compound & symmetry & theory & result \\
\hline
In$_{2}$AlSb$_{3}$ & C2/m, no. 12 & PET-OMAD-S (machine-learned potential) & unit-cell volume (Z = 2) 303.7 Å³ \\
CdHg$_{3}$H$_{4}$Br$_{4}$ & P1, no. 1 & PET-OMat-S (machine-learned potential) & unit-cell volume (12 atoms) 362.5 Å³ \\
BaP$_{2}$N$_{4}$ & Imm2, no. 44 & PBE & unit-cell volume 378.0 Å³; number of atoms in the cell 28 \\
BaIrPtS5O & P1 & r2SCAN & unit-cell volume (9 atoms) 202.7 Å³; volume per atom 22.52 Å³ \\
PbSiP$_{2}$ & I$\bar{4}$2d, no. 122 & r2SCAN & unit-cell volume 362.3 Å³; number of formula units Z 4 \\
ThAsTe & P4/nmm, no. 129 & PBEsol & unit-cell volume (6 atoms) 158.8 Å³; volume per atom 26.47 Å³ \\
IrCu & P4/mmm, no. 123 & PBEsol & unit-cell volume 25.82 Å³; number of formula units Z 1 \\
Ba$_{5}$Ag$_{2}$ & C2/c, no. 15 & r2SCAN & unit-cell volume (Z = 4) 1347 Å³ \\
Cd$_{4}$Te$_{3}$Se & Pmm2, no. 25 & r2SCAN & unit-cell volume 268.4 Å³; number of atoms in the cell 8 \\
SnCdO$_{2}$ & Cm, no. 8 & rVV10 & unit-cell volume 265.9 Å³; number of formula units Z 4 \\
TiTc2O6 & P21/c & r2SCAN & unit-cell volume (Z = 2) 195.3 Å³; volume per atom 10.85 Å³ \\
BaTeSe$_{3}$ & P2$_{1}$/m, no. 11 & r²SCAN+rVV10 & unit-cell volume (10 atoms) 315.0 Å³; volume per atom 31.50 Å³ \\
AuGaZrO4 & Cm & r2SCAN & unit-cell volume (Z = 6) 539.7 Å³; volume per atom 12.85 Å³ \\
Hf$_{2}$PSe & R3m, no. 160 & r2SCAN & unit-cell volume (hexagonal axes, Z = 3) 225.1 Å³ \\
Mn7Co9B4 & Cmmm & r2SCAN & unit-cell volume (40 atoms) 414.0 Å³ \\
CuAsN$_{2}$ & I$\bar{4}$2d, no. 122 & r2SCAN & unit-cell volume (16 atoms) 178.3 Å³ \\
Sr$_{4}$PtAg & C2/c, no. 15 & r2SCAN & unit-cell volume (24 atoms) 937.7 Å³ \\
Li$_{2}$BaNb$_{2}$O$_{7}$ & I4/mmm, no. 139 & SCAN & unit-cell volume 291.5 Å³; number of formula units Z 2 \\
HgZnTe$_{2}$ & R$\bar{3}$m, no. 166 & PBEsol & unit-cell volume (hexagonal axes, 12 atoms) 297.8 Å³ \\
CoPdZn10 & C2/m & HISS & unit-cell volume (Z = 2) 329.7 Å³; volume per atom 13.74 Å³ \\
Sr2MnOS3 & P1 & r2SCAN & unit-cell volume (Z = 11) 1766 Å³ \\
TaWNi$_{6}$ & P$\bar{6}$m2, no. 187 & EAM (force field) & unit-cell volume (Z = 1) 94.35 Å³; volume per atom 11.79 Å³ \\
Mn2MoAl & Fm-3m & BEEF-vdW & unit-cell volume (Z = 4) 205.3 Å³ \\
K2CdZnBi2 & P-6m2 & PET-MAD-S 1.6 (machine-learned potential) & unit-cell volume 208.2 Å³; number of formula units Z 1; volume per atom 34.70 Å³ \\
Cu$_{2}$NiMn$_{3}$O$_{8}$ & P4$_{3}$32, no. 212 & r2SCAN & unit-cell volume (Z = 4) 558.3 Å³ \\
indium phosphide (InP) & - & HSE06+D3 & unit-cell volume 198.2 Å³; number of formula units Z 4 \\
Ta4Pt5Pd & P4/mmm & PBEsol & unit-cell volume 156.9 Å³; number of formula units Z 1 \\
Pd$_{8}$In$_{2}$Se & P4/mmm, no. 123 & PBE & unit-cell volume (Z = 1) 186.6 Å³; volume per atom 16.97 Å³ \\
InGa$_{2}$AlAs$_{4}$ & P$\bar{4}$2m, no. 111 & r2SCAN & unit-cell volume 193.0 Å³; number of formula units Z 1; volume per atom 24.13 Å³ \\
Ga$_{3}$Al$_{4}$PAs$_{6}$ & Cm, no. 8 & MACE-MPA-0 (machine-learned potential) & unit-cell volume (Z = 2) 647.0 Å³; volume per atom 23.11 Å³ \\
Ni$_{4}$AuSn$_{3}$ & P4/mmm, no. 123 & r²SCAN+rVV10 & unit-cell volume 118.1 Å³; number of atoms in the cell 8 \\
C$_{2}$Si$_{3}$Ge$_{5}$ & R3m, no. 160 & HSE06 & unit-cell volume (hexagonal axes) 525.9 Å³; number of atoms in the cell 30 \\